DFT results

## orthorhombic C1 Ni1 Zr3 in Cmcm, #63
r²SCAN results
total spin moment: 0.00 μB/formula unit